TiSb2 (space group I4/mcm); r²SCAN; highest phonon energy ħω_max 34 meV
Ni3Ti-type Pd3Ti; r²SCAN; highest phonon energy ħω_max 30 meV
B2Pd5 (space group C2/c, no. 15); r²SCAN; highest phonon energy ħω_max 68 meV
LaSn (space group Cmcm); PBEsol+SOC; highest phonon energy ħω_max 18 meV